First-principles data

Calculations on cubic LiTiRuBi in F-43m, No. 216 with PET-OMat-S+D3(BJ) (machine-learned potential) yield a bulk modulus of 134 GPa. Calculations on cubic LiAg3ZrSe4 in P-43m, No. 215 with GGA-PBEsol yield a bulk modulus of 35 GPa. Calculations on cubic uranium dinitride in Fm-3m, No. 225 with r²SCAN yield a bulk modulus of 270 GPa. Calculations on trigonal HfW3O8 in P3m1, No. 156 with r²SCAN yield a bulk modulus of 216 GPa. Calculations on orthorhombic LaAsS in Pnma, No. 62 with r2SCAN+D4 yield a bulk modulus of 78 GPa. With MACE-MPA-0 (machine-learned potential), we obtain for triclinic Gd5ScTeO12 in P1, No. 1 a bulk modulus of 132 GPa. With r²SCAN, we obtain for tetragonal PtCu2Zn in I-4m2, No. 119 a bulk modulus of 178 GPa. With AFQMC, we obtain for zinc blende germanium carbide a bulk modulus of 193 GPa. With r²SCAN, we obtain for triclinic GaAl in P-1, No. 2 a bulk modulus of 74 GPa. With SevenNet-l3i5 (machine-learned potential), we obtain for Ca2ZrTiO6 in C2/m a bulk modulus of 161 GPa. Calculations on orthorhombic Zr3Mo13 in Amm2, No. 38 with PET-MAD-S 1.6 (machine-learned potential) yield a bulk modulus of 161 GPa. Calculations on monoclinic HfTiZnN in P2/m, No. 10 ((1,1) superlattice) with PET-OMAD-S (machine-learned potential) yield a bulk modulus of 140 GPa. With PET-OMAD-S (machine-learned potential), we obtain for HfTiGe2Si2 in C2 a bulk modulus of 125 GPa. With r²SCAN, we obtain for NaLuF4 in P-3 a bulk modulus of 90 GPa. Calculations on Ru6Ag6ZnAlGe2Si2 in P4mm with GGA-PBEsol yield a bulk modulus of 175 GPa. Calculations on monoclinic ZnInGaSe2S2 in C2, No. 5 with r²SCAN yield a bulk modulus of 42 GPa.